First-principles data

rhombohedral EuO6RhSr3 [R-3c], absolute temperature 600 K by DFT-r2SCAN -> intragranular κ_lat along the a axis (grain size 100 nm) 1.7 W/m-K, lattice contribution to the thermal conductivity along b within one grain of size 100 nm 1.7 W/m-K, lattice thermal conductivity along the c axis within a single 100 nm grain 2.6 W/m-K
CdAlAsSe [R3m], at 300 K by r2SCAN+rVV10 -> intragranular κ_lat along the a axis (grain size 100 nm) 7.3 W/m-K, lattice contribution to the thermal conductivity along b within one grain of size 100 nm 7.3 W/m-K, lattice thermal conductivity along the c axis within a single 100 nm grain 4.0 W/m-K
LaY2ScSe6 [R3], at 300 K by r2SCAN+rVV10 -> intragranular κ_lat along the a axis (grain size 100 nm) 1.0 W/m-K, lattice contribution to the thermal conductivity along b within one grain of size 100 nm 1.0 W/m-K, lattice thermal conductivity along the c axis within a single 100 nm grain 1.3 W/m-K
hexagonal digallium trisulfide [P6_1], absolute temperature 300 K by DFT-r2SCAN -> intragranular κ_lat along the a axis (grain size 100 nm) 3.0 W/m-K, lattice contribution to the thermal conductivity along b within one grain of size 100 nm 3.0 W/m-K, lattice thermal conductivity along the c axis within a single 100 nm grain 2.9 W/m-K
C14 Be2Cr, absolute temperature 300 K by DFT-r2SCAN -> intragranular κ_lat along the a axis (grain size 100 nm) 19 W/m-K, lattice contribution to the thermal conductivity along b within one grain of size 100 nm 19 W/m-K, lattice thermal conductivity along the c axis within a single 100 nm grain 24 W/m-K
orthorhombic BeHg2Te3 [Cmc2_1], absolute temperature 300 K by r2SCAN+rVV10 -> intragranular κ_lat along the a axis (grain size 100 nm) 0.38 W/m-K, lattice contribution to the thermal conductivity along b within one grain of size 100 nm 0.46 W/m-K, lattice thermal conductivity along the c axis within a single 100 nm grain 0.50 W/m-K
hexagonal Cu6S8SiW [P6_3mc], absolute temperature 600 K by DFT-r2SCAN -> intragranular κ_lat along the a axis (grain size 100 nm) 1.5 W/m-K, lattice contribution to the thermal conductivity along b within one grain of size 100 nm 1.5 W/m-K, lattice thermal conductivity along the c axis within a single 100 nm grain 1.4 W/m-K
orthorhombic CuK2Se4Ta [Fddd], absolute temperature 300 K by r2SCAN+rVV10 -> intragranular κ_lat along the a axis (grain size 100 nm) 0.98 W/m-K, lattice contribution to the thermal conductivity along b within one grain of size 100 nm 0.41 W/m-K, lattice thermal conductivity along the c axis within a single 100 nm grain 0.28 W/m-K